Computed values

Calculations on C3H6BrLiN2 in P21/c with r2SCAN+rVV10 yield an electron density of states mass of 4.0 m_e, an effective density of conduction states at 300 K of 2e+20 per cm³, a distance to the next conduction band of 0.00 eV, a hole mass of 3.4 m_e, a hole density of states mass of 4.8 m_e and an effective density of valence states at 300 K of 2.7e+20 per cm³.
Calculations on TlWBr3Cl3 in Cm with r2SCAN+U+rVV10 yield an electron density of states mass of 2.1 m_e, an effective density of conduction states at 300 K of 7.4e+19 per cm³, a distance to the next conduction band of its spin of 0.07 eV, a hole mass of 1.8 m_e, a hole density of states mass of 1.8 m_e and an effective density of valence states at 300 K of 5.9e+19 per cm³.
Calculations on CrVO3 in P1 with r2SCAN+U yield an electron density of states mass of 15 m_e, an effective density of conduction states at 300 K of 1.4e+21 per cm³, a distance to the next conduction band of its spin of 0.03 eV, a hole mass of 16 m_e, a hole density of states mass of 11 m_e and an effective density of valence states at 300 K of 9.3e+20 per cm³.
Calculations on VSeI in I-4m2 with r2SCAN+rVV10 yield an electron density of states mass of 11 m_e, an effective density of conduction states at 300 K of 8.7e+20 per cm³, a distance to the next conduction band of its spin of 0.03 eV, a hole mass of 8.0 m_e, a hole density of states mass of 11 m_e and an effective density of valence states at 300 K of 9.7e+20 per cm³.